DFT results

According to r2SCAN+rVV10, CdSiN<sub>2</sub> in #33 has a formation energy of -0.79 eV per atom.
At the HSE level, ZnSrBa<sub>2</sub> in #123 (remark: doubtful: it includes the strain energy of another functional's geometry) shows a formation energy of -0.08 eV per atom.
At the GGA-PBEsol level, ZnMnGe in P4/nmm (remark: not the ground state) shows a formation energy of -0.08 eV per atom.
According to r²SCAN, Ga<sub>4</sub>CrGe in #8 has a formation energy of -0.01 eV per atom.
At the r²SCAN level, GaAgCaSr in #38 shows a formation energy of -0.34 eV per atom.
At the r²SCAN level, Ir<sub>9</sub>RhNb<sub>2</sub> in #123 shows a formation energy of -0.42 eV per atom.
At the r²SCAN level, SrPtIn2 in Cmcm shows a formation energy of -0.80 eV per atom.
According to r²SCAN, MnNbTaB<sub>4</sub> in #44 has a formation energy of -0.70 eV per atom.